Simulation summary

## In3Ga3P2As4 (P3m1)
DFT-HSE06 results
cell volume V: 299.8 Å³
number of atoms in the cell: 12

## CuLa$_5$Pb$_3$ (No. 193)
DFT-r2SCAN results
volume of the unit cell (18 atoms): 580.7 Å³

## Al$_3$As$_3$Ga$_2$NP (No. 8)
DFT (LDA) results
unit cell volume: 380.6 Å³
number of formula units Z: 2

## CuCl$_2$ (copper dichloride) (No. 136)
r²SCAN+rVV10 results
cell volume V: 130.1 Å³
number of formula units Z: 2

## IrSnSSe₃ (Pm)
BEEF-vdW results
volume of the conventional unit cell (6 atoms): 138.4 Å³
volume per atom: 23.06 Å³

## Pb$_5$Se$_4$Te (No. 156)
DFT-PBEsol results
volume of the conventional unit cell: 727.2 Å³
number of formula units Z: 2

## Ba$_2$CaMoO$_6$ (No. 87)
DFT-r2SCAN results
cell volume V (Z = 2): 295.2 Å³

## HfZrGa6 (I4mm)
PET-OMat-S (machine-learned potential) results
unit-cell volume: 279.0 Å³
number of formula units Z: 2
volume per atom: 17.44 Å³

## Ca$_2$CuZn$_6$ (No. 164)
SOGGA results
unit cell volume: 156.1 Å³
number of formula units Z: 1

## MnPt$_4$Ru$_5$ (No. 123)
MACE-MPA-0 (machine-learned potential) results
remark: not the ground state
unit-cell volume (Z = 1): 142.9 Å³

## Ge5S3Te2 (Immm)
DFT-r2SCAN results
unit cell volume: 449.6 Å³
number of formula units Z: 2
volume per atom: 22.48 Å³

## SnGe9Si6 (F-43m)
DFT-r2SCAN results
cell volume V: 1429 Å³
number of formula units Z: 4

## InRh$_7$ (No. 225)
DFT-HSE06 results
conventional cell volume (Z = 4): 452.4 Å³

## KLi2F3 (I4/mmm)
r²SCAN+D3(BJ) results
unit cell volume: 133.2 Å³
number of formula units Z: 2
volume per atom: 11.10 Å³

## GaN$_4$Ti$_3$ (No. 156)
DFT-PBEsol results
unit cell volume: 94.39 Å³
number of formula units Z: 1

## C$_{15}$H$_6$F$_4$Hg$_2$N$_2$O (No. 4)
r²SCAN+rVV10 results
unit cell volume: 743.4 Å³
number of atoms in the cell: 60

## CI$_4$ (tetraiodomethane) (No. 121)
r²SCAN+rVV10 results
unit cell volume: 365.4 Å³
number of atoms in the cell: 10

## PtTe5 (P2/m)
r²SCAN+rVV10 results
unit-cell volume (6 atoms): 174.8 Å³

## S (P3121)
PET-OMAD-S+D3(BJ) (machine-learned potential) results
remark: doubtful: it relaxed to a cell whose proportions differ from the given one's by over 8%
unit cell volume: 60.90 Å³
number of atoms in the cell: 3

## MnNbSi (No. 189)
PET-OMat-S (machine-learned potential) results
cell volume V: 126.3 Å³
number of atoms in the cell: 9

## PdSbSr (No. 187)
r²SCAN+rVV10 results
volume of the conventional unit cell (Z = 1): 80.46 Å³

## SiGe (P-3m1)
PET-MAD-S 1.6 (machine-learned potential) results
unit cell volume: 171.2 Å³
number of formula units Z: 4
volume per atom: 21.40 Å³

## ScPdGe (P-62m)
DFT-r2SCAN results
unit-cell volume (9 atoms): 153.8 Å³

## AgW$_4$ (No. 87)
EAM (force field) results
conventional cell volume: 165.2 Å³
number of atoms in the cell: 10